Calculated properties

Formula  Space group  Method  Remark  Result
pyrite-type ruthenium disulfide  -  DFT-PBEsol  -  unit cell volume 173.7 Å³; number of formula units Z 4; volume per atom 14.48 Å³
NbVO5  #9  PET-OMAD-S (machine-learned potential)  -  unit cell volume (Z = 4) 313.0 Å³; volume per atom 11.18 Å³
wurtzite zinc selenide  #186  SOGGA11  -  conventional cell volume 96.48 Å³; number of atoms in the cell 4
Fr5Cu4O9  #71  DFT-r2SCAN  -  volume of the conventional unit cell 857.2 Å³; number of formula units Z 2; volume per atom 23.81 Å³
(CF4)(ClF)  #160  rev-vdW-DF2  -  unit-cell volume (hexagonal axes) 361.2 Å³; number of atoms in the cell 21
Zn2GeTe3  #156  rev-vdW-DF2  -  unit cell volume 190.1 Å³; number of atoms in the cell 6; volume per atom 31.69 Å³
Sr2MnVO6  #12  PBE+U  -  volume of the unit cell 241.0 Å³; number of formula units Z 2; volume per atom 12.05 Å³
RbK2Mn2F7  #139  DFT-r2SCAN  not the ground state  unit cell volume (24 atoms) 381.7 Å³